Computed values

r²SCAN run on Rb2HfF6 (rubidium hexafluorohafnate(IV)) [P-3m1, #164] finished: rms displacement at 298 K (Rb, c) = 0.147 Å, rms displacement at 298 K (Rb, perpendicular to c) = 0.138 Å, rms displacement at 298 K (Hf, c) = 0.117 Å, rms displacement at 298 K (Hf, perpendicular to c) = 0.106 Å, rms displacement at 298 K (F, c) = 0.168 Å, rms displacement at 298 K (F, perpendicular to c) = 0.167 Å
r²SCAN run on Ga2O3 (gallium sesquioxide) [Pbcn, #60] finished: rms displacement at 298 K (Ga, a) = 0.063 Å, rms displacement at 298 K (Ga, b) = 0.058 Å, rms displacement at 298 K (Ga, c) = 0.059 Å, rms displacement at 298 K (O, a) = 0.066 Å, rms displacement at 298 K (O, b) = 0.062 Å, rms displacement at 298 K (O, c) = 0.065 Å
r2SCAN+U run on Mn3(PO4)2 (trimanganese bis(orthophosphate)) [P21/c, #14] finished: rms displacement at 298 K (O, a) = 0.101 Å, rms displacement at 298 K (O, b) = 0.099 Å, rms displacement at 298 K (O, c) = 0.099 Å
r²SCAN run on Ba3CaPdO6 [R-3c, #167] finished: rms displacement at 298 K (O, c) = 0.081 Å, rms displacement at 298 K (O, perpendicular to c) = 0.088 Å
r²SCAN run on GdScO3 (gadolinium scandium oxide) [Pnma, #62] finished: rms displacement at 298 K (O, a) = 0.078 Å, rms displacement at 298 K (O, b) = 0.087 Å, rms displacement at 298 K (O, c) = 0.079 Å
r2SCAN+U run on Na2Li3FeO4 [Pnnm] finished: rms displacement at 298 K (Na, a) = 0.096 Å, rms displacement at 298 K (Na, b) = 0.126 Å, rms displacement at 298 K (Na, c) = 0.136 Å, rms displacement at 298 K (Li, a) = 0.108 Å, rms displacement at 298 K (Li, b) = 0.107 Å, rms displacement at 298 K (Li, c) = 0.101 Å
r2SCAN+U run on Bi2FePd3O8 [P-1, #2] finished: rms displacement at 298 K (Pd, a) = 0.070 Å, rms displacement at 298 K (Pd, b) = 0.063 Å, rms displacement at 298 K (Pd, c) = 0.064 Å, rms displacement at 298 K (O, a) = 0.086 Å, rms displacement at 298 K (O, b) = 0.077 Å, rms displacement at 298 K (O, c) = 0.079 Å
r²SCAN run on Ba2WO5 [Pnma, #62] finished: rms displacement at 298 K (Ba, a) = 0.098 Å, rms displacement at 298 K (Ba, b) = 0.089 Å, rms displacement at 298 K (Ba, c) = 0.088 Å, rms displacement at 298 K (W, a) = 0.071 Å, rms displacement at 298 K (W, b) = 0.072 Å, rms displacement at 298 K (W, c) = 0.065 Å
r²SCAN run on Dy3NiGaS7 [P63, #173] finished: rms displacement at 298 K (Dy, c) = 0.089 Å, rms displacement at 298 K (Dy, perpendicular to c) = 0.090 Å, rms displacement at 298 K (Ni, c) = 0.092 Å, rms displacement at 298 K (Ni, perpendicular to c) = 0.090 Å, rms displacement at 298 K (Ga, c) = 0.076 Å, rms displacement at 298 K (Ga, perpendicular to c) = 0.092 Å
r2SCAN+rVV10 run on Bi3Se4Br [C2/m] finished: rms displacement at 298 K (Bi, a) = 0.135 Å, rms displacement at 298 K (Bi, b) = 0.117 Å, rms displacement at 298 K (Bi, c) = 0.134 Å, rms displacement at 298 K (Se, a) = 0.120 Å, rms displacement at 298 K (Se, b) = 0.104 Å, rms displacement at 298 K (Se, c) = 0.125 Å
r²SCAN run on BiPdSbO6 [P312, #149] finished: rms displacement at 298 K (Bi, c) = 0.075 Å, rms displacement at 298 K (Bi, perpendicular to c) = 0.078 Å, rms displacement at 298 K (Pd, c) = 0.068 Å, rms displacement at 298 K (Pd, perpendicular to c) = 0.056 Å, rms displacement at 298 K (Sb, c) = 0.071 Å, rms displacement at 298 K (Sb, perpendicular to c) = 0.058 Å
r²SCAN run on α-quartz-type boron arsenate finished: rms displacement at 298 K (B, c) = 0.074 Å, rms displacement at 298 K (B, perpendicular to c) = 0.073 Å, rms displacement at 298 K (As, c) = 0.063 Å, rms displacement at 298 K (As, perpendicular to c) = 0.063 Å, rms displacement at 298 K (O, c) = 0.086 Å, rms displacement at 298 K (O, perpendicular to c) = 0.089 Å
r2SCAN+U run on ZnMnIrO6 [P-31c, #163] finished: rms displacement at 298 K (Zn, c) = 0.082 Å, rms displacement at 298 K (Zn, perpendicular to c) = 0.081 Å, rms displacement at 298 K (Mn, c) = 0.066 Å, rms displacement at 298 K (Mn, perpendicular to c) = 0.056 Å, rms displacement at 298 K (Ir, c) = 0.061 Å, rms displacement at 298 K (Ir, perpendicular to c) = 0.051 Å
r2SCAN+rVV10 run on InBr3 [C2/m] finished: rms displacement at 298 K (In, a) = 0.129 Å, rms displacement at 298 K (In, b) = 0.130 Å, rms displacement at 298 K (In, c) = 0.167 Å, rms displacement at 298 K (Br, a) = 0.150 Å, rms displacement at 298 K (Br, b) = 0.150 Å, rms displacement at 298 K (Br, c) = 0.167 Å
r2SCAN+rVV10 run on Rb2LuScS4 [P-3m1, #164] finished: rms displacement at 298 K (Rb, c) = 0.105 Å, rms displacement at 298 K (Rb, perpendicular to c) = 0.120 Å, rms displacement at 298 K (Lu, c) = 0.089 Å, rms displacement at 298 K (Lu, perpendicular to c) = 0.076 Å, rms displacement at 298 K (Sc, c) = 0.091 Å, rms displacement at 298 K (Sc, perpendicular to c) = 0.086 Å
r²SCAN run on Cs2NaCo(CN)6 (dicesium sodium hexacyanocobaltate) [P21/c, #14] finished: rms displacement at 298 K (Cs, a) = 0.202 Å, rms displacement at 298 K (Cs, b) = 0.198 Å, rms displacement at 298 K (Cs, c) = 0.194 Å, rms displacement at 298 K (Na, a) = 0.146 Å, rms displacement at 298 K (Na, b) = 0.143 Å, rms displacement at 298 K (Na, c) = 0.138 Å
r²SCAN run on ScZr2 [Cmcm, #63] finished: rms displacement at 298 K (Sc, a) = 0.090 Å, rms displacement at 298 K (Sc, b) = 0.085 Å, rms displacement at 298 K (Sc, c) = 0.091 Å, rms displacement at 298 K (Zr, a) = 0.082 Å, rms displacement at 298 K (Zr, b) = 0.082 Å, rms displacement at 298 K (Zr, c) = 0.080 Å
r²SCAN run on CuHg2AlS4 [I-4] finished: rms displacement at 298 K (Cu, c) = 0.133 Å, rms displacement at 298 K (Cu, perpendicular to c) = 0.134 Å, rms displacement at 298 K (Hg, c) = 0.170 Å, rms displacement at 298 K (Hg, perpendicular to c) = 0.148 Å, rms displacement at 298 K (Al, c) = 0.098 Å, rms displacement at 298 K (Al, perpendicular to c) = 0.098 Å
r2SCAN+U run on Co3B7O13I [R3c] finished: rms displacement at 298 K (Co, c) = 0.077 Å, rms displacement at 298 K (Co, perpendicular to c) = 0.079 Å, rms displacement at 298 K (B, c) = 0.065 Å, rms displacement at 298 K (B, perpendicular to c) = 0.059 Å, rms displacement at 298 K (O, c) = 0.066 Å, rms displacement at 298 K (O, perpendicular to c) = 0.062 Å
r²SCAN run on Li3BO3 (trilithium borate) [P21/c, #14] finished: rms displacement at 298 K (Li, a) = 0.109 Å, rms displacement at 298 K (Li, b) = 0.106 Å, rms displacement at 298 K (Li, c) = 0.105 Å, rms displacement at 298 K (B, a) = 0.082 Å, rms displacement at 298 K (B, b) = 0.076 Å, rms displacement at 298 K (B, c) = 0.073 Å
r²SCAN run on ThSi2-type yttrium disilicide [I41/amd, #141] finished: rms displacement at 298 K (Y, c) = 0.112 Å, rms displacement at 298 K (Y, perpendicular to c) = 0.093 Å, rms displacement at 298 K (Si, c) = 0.111 Å, rms displacement at 298 K (Si, perpendicular to c) = 0.100 Å
r²SCAN run on Ca3SiO5 [P63mc] finished: rms displacement at 298 K (Ca, c) = 0.086 Å, rms displacement at 298 K (Ca, perpendicular to c) = 0.076 Å, rms displacement at 298 K (Si, c) = 0.078 Å, rms displacement at 298 K (Si, perpendicular to c) = 0.061 Å, rms displacement at 298 K (O, c) = 0.103 Å, rms displacement at 298 K (O, perpendicular to c) = 0.086 Å
r2SCAN+rVV10 run on Ba2Zn2P3 [C2/m, #12] finished: rms displacement at 298 K (Ba, a) = 0.096 Å, rms displacement at 298 K (Ba, b) = 0.093 Å, rms displacement at 298 K (Ba, c) = 0.091 Å, rms displacement at 298 K (Zn, a) = 0.111 Å, rms displacement at 298 K (Zn, b) = 0.100 Å, rms displacement at 298 K (Zn, c) = 0.122 Å
r²SCAN run on Pb2WO5 [C2/m, #12] finished: rms displacement at 298 K (Pb, a) = 0.115 Å, rms displacement at 298 K (Pb, b) = 0.128 Å, rms displacement at 298 K (Pb, c) = 0.115 Å, rms displacement at 298 K (W, a) = 0.098 Å, rms displacement at 298 K (W, b) = 0.117 Å, rms displacement at 298 K (W, c) = 0.110 Å